DFT results

Task: estimate the r2SCAN meta-GGA result for CuSCN [P6$_{3}$mc].
Answer: strongest Raman line 2197 cm-1, strongest Raman line percent of area 52, strongest Raman line efficiency 3400 ×10⁻⁹ per cm per sr, total Raman efficiency 6400 ×10⁻⁹ per cm per sr and mean electronic permittivity 4.59

Task: estimate the r2SCAN meta-GGA result for Ca$_{2}$AlF$_{7}$ [Pnma].
Answer: strongest Raman line 574 cm-1, strongest Raman line percent of area 16, strongest Raman line efficiency 3.3 ×10⁻⁹ per cm per sr, total Raman efficiency 21 ×10⁻⁹ per cm per sr and mean electronic permittivity 2.06

Task: estimate the r2SCAN+rVV10 and r2SCAN result for Cd3BeTe4 [I-42m].
Answer: strongest Raman line 63 cm-1, strongest Raman line percent of area 29, strongest Raman line efficiency 1200 ×10⁻⁹ per cm per sr, total Raman efficiency 4200 ×10⁻⁹ per cm per sr and mean electronic permittivity 7.44

Task: estimate the r2SCAN meta-GGA result for LiGaSi [F$\bar{4}$3m].
Answer: strongest Raman line 326 cm-1, strongest Raman line percent of area 83, strongest Raman line efficiency 14000 ×10⁻⁹ per cm per sr, total Raman efficiency 17000 ×10⁻⁹ per cm per sr and mean electronic permittivity 17.37

Q: What does r2SCAN+rVV10 and r2SCAN give for HgZn$_{2}$Te$_{3}$ [Cc]?
A: The strongest Raman line is 127 cm-1, the strongest Raman line percent of area is 23, the strongest Raman line efficiency is 580 ×10⁻⁹ per cm per sr, the total Raman efficiency is 2500 ×10⁻⁹ per cm per sr and the mean electronic permittivity is 9.30.

Q: What does r2SCAN+rVV10 and r2SCAN give for AgAl$_{5}$Se$_{8}$ [P$\bar{4}$2m]?
A: The strongest Raman line is 138 cm-1, the strongest Raman line percent of area is 27, the strongest Raman line efficiency is 740 ×10⁻⁹ per cm per sr, the total Raman efficiency is 2700 ×10⁻⁹ per cm per sr and the mean electronic permittivity is 5.64.

Task: estimate the r2SCAN meta-GGA result for CdZn$_{3}$Se$_{4}$ [P$\bar{4}$3m].
Answer: strongest Raman line 56 cm-1, strongest Raman line percent of area 74, strongest Raman line efficiency 240 ×10⁻⁹ per cm per sr, total Raman efficiency 320 ×10⁻⁹ per cm per sr and mean electronic permittivity 6.46

Task: estimate the r2SCAN meta-GGA result for La3SiO2N3 [Fmm2].
Answer: strongest Raman line 195 cm-1, strongest Raman line percent of area 11, strongest Raman line efficiency 110 ×10⁻⁹ per cm per sr, total Raman efficiency 1100 ×10⁻⁹ per cm per sr and mean electronic permittivity 6.33

Q: What does r2SCAN meta-GGA give for Al2GeSe [I-42d]?
A: The strongest Raman line is 310 cm-1, the strongest Raman line percent of area is 68, the strongest Raman line efficiency is 4500 ×10⁻⁹ per cm per sr, the total Raman efficiency is 6700 ×10⁻⁹ per cm per sr and the mean electronic permittivity is 9.22.

Q: What does r2SCAN meta-GGA give for Li2Si2O5 [Ccc2]?
A: The strongest Raman line is 416 cm-1, the strongest Raman line percent of area is 20, the strongest Raman line efficiency is 9.7 ×10⁻⁹ per cm per sr, the total Raman efficiency is 48 ×10⁻⁹ per cm per sr and the mean electronic permittivity is 2.41.